HSE06+D3 predicts that InAsSe (Pnma) (remark: relaxed again to a volume 9% smaller than its try's) has a frequency of the highest optical mode at Γ calculated with the HSE06 hybrid functional, neglecting LO–TO splitting of 273 cm⁻¹, a HSE06 Raman efficiency of the most intense line above 50 cm⁻¹ of 14337.7 10⁻⁹ per cm and steradian, a fraction of the total integrated Raman intensity in the strongest peak (HSE06) of 30 % and a HSE06 Raman efficiency summed over all non-longitudinal modes above 50 cm⁻¹ of 47591.5 10⁻⁹ per cm and steradian.

HSE06 gives orthorhombic BeSiN₂ (#33) a frequency of the highest optical mode at Γ calculated with the HSE06 hybrid functional, neglecting LO–TO splitting of 963 cm⁻¹, an integrated molar absorption coefficient of the strongest IR line at the HSE06 level of 735 km/mol per formula unit, a ΣI_IR/V (all modes, HSE06) of 138.35 km/mol per Å³, a fraction of the total IR intensity in the strongest line (HSE06) of 16 % and a HSE06 frequency of the most intense IR mode of 792 cm⁻¹.